Simulation summary

- FrGaP (Immm, no. 71): r2SCAN+rVV10 ε2^inter(0.5 eV) 0.00, ε2^inter(0.75 eV) 0.87, ε2^inter(1 eV) 3.0, ε2^inter(1.25 eV) 3.4, ε2^inter(1.5 eV) 3.6, ε2^inter(2 eV) 2.3
- Fe5Ir (Cmmm, no. 65): r2SCAN reflectance dip wavelength 470 nm, reflectance at the dip 51 %
- BaAl4S7 (Pmn21, no. 31), Cl atom occupying a S lattice site (ClS), 2a site at (0, 0.86, 0.52): r2SCAN with HSE06 band edges (remark: further charges may be stable) transition level ε(+1/−1) measured from the VBM 3.57 eV, transition level ε(+1/−1) measured down from the CBM 0.59 eV
- MgZrAgIn (Pmmm, no. 47): r2SCAN size of the Zr NMR quadrupolar coupling CQ 16.5 MHz, highest Zr NQR frequency 4.38 MHz, Vzz at the Ag nucleus 5.69 ×10²¹ V/m², Ag quadrupolar asymmetry parameter ηQ 0.63, Vzz at the In nucleus 16.1 ×10²¹ V/m², In quadrupolar asymmetry parameter ηQ 0.13
- Ba6Sr3Ca2 (C2/m, no. 12): r2SCAN average QTAIM atomic volume of Ba 55.8 Å³, average QTAIM atomic volume of Sr 64.4 Å³, average QTAIM atomic volume of Ca 65.6 Å³
- Si27As4 (I-43m, no. 217): r2SCANh heat of formation -0.01 eV atom⁻¹
- C2H5LiS (P21/c, no. 14): r2SCAN+rVV10 modulus of rigidity 5.2 GPa, E-modulus 13.5 GPa, Poisson's ratio ν 0.30, mass per unit volume 1.18 g/cc, modulus of hydrostatic compression 10.2 GPa, AU 1.5
- Ca3Y2ScTe6 (C2/m): r2SCAN+rVV10 number of 4d electrons per yttrium atom in filled states 2.2, number of 3d electrons per scandium atom in filled states 1.9, Sc 3d-band center vs. EF (occupied states) -2.58 eV, number of 5s electrons per tellurium atom in filled states 1.7, Te 5s-band center vs. EF (occupied states) -12.64 eV, number of 5p electrons per tellurium atom in filled states 4.9
- SmHS (P-6m2, no. 187): r2SCAN (remark: 4f levels left out) energy above the convex hull 0.0 meV atom⁻¹, mass per unit volume 6.24 g/cc
- BeSn2F6 (C2/c): r2SCAN+rVV10 number of 5s electrons per tin atom in filled states 1.7, occupied Sn 5s band center relative to the valence band maximum -2.81 eV, number of 5p electrons per tin atom in filled states 0.9, occupied Sn 5p band center relative to the valence band maximum -3.27 eV, number of 2p electrons per fluorine atom in filled states 5.6, occupied F 2p band center relative to the valence band maximum -3.93 eV
- Bi2WO7 (Pc): r2SCAN+rVV10 mass per unit volume 8.94 g/cc, decomposition energy (negative if stable) 117 meV atom⁻¹, cohesive energy Ec 4.94 eV atom⁻¹
- Tl2TcBr4Cl2 (C2/m): r2SCAN with spin–orbit coupling magneto-crystalline anisotropy energy density K_MCA 0.61 MJ/m³, E_MAE 0.96 meV per magnetic atom
- K3Ac3US8 (R-3m, no. 166): r2SCAN+rVV10 minimum uranium–sulfur bond distance d_min 2.75 Å, minimum actinium–sulfur bond distance d_min 2.98 Å, minimum potassium–sulfur bond distance d_min 3.24 Å
- CsHg5Cl11 (C2/m, no. 12): r2SCAN+rVV10 average QTAIM atomic volume of Cs 35.1 Å³, average QTAIM atomic volume of Hg 22.1 Å³, average QTAIM atomic volume of Cl 29.3 Å³
- VS2 (P-6m2, no. 187): r2SCAN+rVV10 (remark: elastically unstable) mass per unit volume 3.32 g/cc
- ZnB4O7 (Cmcm, no. 63), temp. 300 K: r2SCAN cubic anharmonicity of the forces at classical thermal amplitudes as a percentage of the harmonic term 10, four-phonon share of heat-carrying phonon scattering in per cent 3, coherence contribution to lattice thermal conductivity in percent 2
- Mn2O3F (C2, no. 5): r2SCAN+U magnetic polarization J 1.35 T, spin polarisation at the Fermi level 100 %
- Ba13Au2 (P-1, no. 2): r2SCAN bulk modulus B 9 GPa
- InGa2P3 (C2/m, no. 12): HSE06 calculated direct band gap 1.521 eV
- tetragonal CuInS2(110)/tetragonal ZnSiAs2(110) stack: r2SCAN+rVV10 (remark: not checked against measurements) valence band offset ΔEv (positive if lower in the substrate) -0.08 eV, conduction band offset ΔEc (positive if lower in the substrate) -1.06 eV
- TlCuZrSe3 (Cmcm, no. 63): r2SCAN energy above the convex hull 0.0 meV atom⁻¹, cohesive energy Ec 4.24 eV atom⁻¹, mass per unit volume 6.84 g/cc, heat of formation with spin-orbit effects included -1.004 eV atom⁻¹
- zircon-type HfSiO4, Al atom occupying a Si lattice site (AlSi): HSE06 (remark: further charges may be stable) ZPL position for electron capture by a center of charge 0 6.57 eV, dFC (electron capture, initial charge state 0) 1.36 eV, mean phonon energy of the q → q − 1 electron-capture transition with q = 0 61 meV, lower-bound Huang-Rhys factor for capture of an electron by the defect with charge 0 22.5, classical barrier for nonradiative electron capture in the 0 charge state 4.99 eV, luminescence band maximum for radiative capture of an electron by the defect with charge 0 5.21 eV
- Sc2TaPt9 (P4/mmm): r2SCAN unscreened plasma frequency 2.89 eV, root-mean-square Fermi velocity 4.01 ×10⁵ m/s, ρ0λ product 26.4 ×10⁻¹⁶ Ω m², minimum plasma energy ħω_p 2.60 eV, Drude plasma energy (maximum over directions) 3.02 eV, ρλ along the most favorable axis 25.0 ×10⁻¹⁶ Ω m²
- VNiRuRh (Pmmm, no. 47): r2SCAN unscreened plasma frequency 5.14 eV, root-mean-square Fermi velocity 4.50 ×10⁵ m/s, ρ0λ product 9.07 ×10⁻¹⁶ Ω m², minimum plasma energy ħω_p 4.41 eV, Drude plasma energy (maximum over directions) 5.90 eV, ρλ along the most favorable axis 7.04 ×10⁻¹⁶ Ω m²
- YMn6Ga6 (Imm2, no. 44): r2SCAN max. atomic-sphere spin moment ms 3.37 Bohr magnetons, energy difference E_non-AM − EAM between the most stable non-altermagnetic and altermagnetic orders -54 meV per magnetic atom
- La3IrS2 (I4/mmm, no. 139): r2SCAN+rVV10 N(EF) with SOC 0.58 per eV per atom, E_coh with spin-orbit coupling 6.08 eV atom⁻¹
- CuRh2O4 (I41/amd), Se substituting for O, 1 in 16: HISS net μ_spin per cell 4 Bohr magnetons, maximum spin magnetic moment on a single atom 0.812 Bohr magnetons
- Mg2Ga2SeS4 (P-3m1, no. 164): r2SCAN+rVV10 and r2SCAN wavenumber ν̃ of the most intense IR line 268 cm^-1, intensity of the strongest IR band 1475 km/mol, total intensity of the IR-active modes 3231 km/mol, frequency of the highest polar LO mode 463 cm^-1
- Cs2AgVS4 (Fddd, no. 70): r2SCAN heat of formation -1.17 eV atom⁻¹
- TlBi (P63/mmc): r2SCAN+rVV10 heat of formation 0.00 eV atom⁻¹
- K2MgNpO6 (Fm-3m, no. 225): r2SCAN N(EF) with SOC 0.71 per eV per atom
- Pb3MgBr8 (R-3m, no. 166): r2SCAN+rVV10 energy above the convex hull 48 meV atom⁻¹, cohesive energy Ec 3.09 eV atom⁻¹, mass per unit volume 5.31 g/cc, heat of formation with spin-orbit effects included -1.100 eV atom⁻¹